Calculated properties

We ran DFT (r2SCAN) on tetragonal Hf$_2$TaBi [P4/mmm] and found that its plasma frequency is 4.43 eV, its rms Fermi velocity is 5.19 ×10⁵ m/s, its resistivity times mean free path is 13.7 ×10⁻¹⁶ Ω m², its lowest plasma frequency is 3.91 eV, its highest plasma frequency is 5.32 eV and its resistivity times mean free path along best axis is 10.1 ×10⁻¹⁶ Ω m².
We ran DFT (r2SCAN) on tetragonal ZrCuSi$_2$ [I4/mmm] and found that its plasma frequency is 4.20 eV, its rms Fermi velocity is 5.99 ×10⁵ m/s, its resistivity times mean free path is 18.4 ×10⁻¹⁶ Ω m², its lowest plasma frequency is 2.87 eV, its highest plasma frequency is 4.73 eV and its resistivity times mean free path along best axis is 15.5 ×10⁻¹⁶ Ω m².
When Cr6NiRh5 [Immm] is calculated with DFT (r2SCAN), the plasma frequency is 4.12 eV, the rms Fermi velocity is 2.83 ×10⁵ m/s, the resistivity times mean free path is 9.01 ×10⁻¹⁶ Ω m², the lowest plasma frequency is 3.86 eV, the highest plasma frequency is 4.27 eV and the resistivity times mean free path along best axis is 8.13 ×10⁻¹⁶ Ω m².
We ran DFT (r2SCAN) on monoclinic LaPtAu [C2/m] and found that its plasma frequency is 3.80 eV, its rms Fermi velocity is 4.88 ×10⁵ m/s, its resistivity times mean free path is 17.8 ×10⁻¹⁶ Ω m², its lowest plasma frequency is 3.23 eV, its highest plasma frequency is 4.06 eV and its resistivity times mean free path along best axis is 15.7 ×10⁻¹⁶ Ω m².
When tetragonal Hf$_4$Co$_4$Si$_7$ [I4/mmm] is calculated with DFT (r2SCAN), the plasma frequency is 2.10 eV, the rms Fermi velocity is 2.48 ×10⁵ m/s, the resistivity times mean free path is 31.5 ×10⁻¹⁶ Ω m², the lowest plasma frequency is 1.70 eV, the highest plasma frequency is 2.75 eV and the resistivity times mean free path along best axis is 19.9 ×10⁻¹⁶ Ω m².
We ran DFT (r2SCAN) on Ti5Pd5Cu2 [C2/m] and found that its plasma frequency is 2.66 eV, its rms Fermi velocity is 2.65 ×10⁵ m/s, its resistivity times mean free path is 19.5 ×10⁻¹⁶ Ω m², its lowest plasma frequency is 1.49 eV, its highest plasma frequency is 3.61 eV and its resistivity times mean free path along best axis is 10.6 ×10⁻¹⁶ Ω m².
We ran DFT (r2SCAN) on tetragonal Y$_2$Ir$_3$AlSi$_4$ [P$\bar{4}$m2] and found that its plasma frequency is 4.43 eV, its rms Fermi velocity is 5.28 ×10⁵ m/s, its resistivity times mean free path is 14.1 ×10⁻¹⁶ Ω m², its lowest plasma frequency is 2.54 eV, its highest plasma frequency is 5.12 eV and its resistivity times mean free path along best axis is 10.8 ×10⁻¹⁶ Ω m².
When cubic RuIrGaAl [F$\bar{4}$3m] is calculated with DFT (r2SCAN), the plasma frequency is 6.65 eV, the rms Fermi velocity is 9.77 ×10⁵ m/s and the resistivity times mean free path is 10.9 ×10⁻¹⁶ Ω m².
We ran DFT (r2SCAN) on Hf2Ga [I4/mcm] and found that its plasma frequency is 4.10 eV, its rms Fermi velocity is 3.80 ×10⁵ m/s, its resistivity times mean free path is 12.2 ×10⁻¹⁶ Ω m², its lowest plasma frequency is 3.39 eV, its highest plasma frequency is 5.25 eV and its resistivity times mean free path along best axis is 8.51 ×10⁻¹⁶ Ω m².
When monoclinic BaPtSi [P2$_1$/c] is calculated with DFT (r2SCAN), the plasma frequency is 2.22 eV, the rms Fermi velocity is 3.62 ×10⁵ m/s, the resistivity times mean free path is 38.4 ×10⁻¹⁶ Ω m², the lowest plasma frequency is 1.77 eV, the highest plasma frequency is 2.52 eV and the resistivity times mean free path along best axis is 31.2 ×10⁻¹⁶ Ω m².
When orthorhombic YbNiSn [Pnma] is calculated with DFT (r2SCAN), the plasma frequency is 2.85 eV, the rms Fermi velocity is 2.54 ×10⁵ m/s, the resistivity times mean free path is 17.0 ×10⁻¹⁶ Ω m², the lowest plasma frequency is 2.20 eV, the highest plasma frequency is 3.37 eV and the resistivity times mean free path along best axis is 11.9 ×10⁻¹⁶ Ω m².
We ran DFT (r2SCAN) on hexagonal Zr$_5$RuSb$_3$ [P6$_3$/mcm] and found that its plasma frequency is 2.50 eV, its rms Fermi velocity is 2.32 ×10⁵ m/s, its resistivity times mean free path is 20.4 ×10⁻¹⁶ Ω m², its lowest plasma frequency is 2.11 eV, its highest plasma frequency is 3.14 eV and its resistivity times mean free path along best axis is 14.0 ×10⁻¹⁶ Ω m².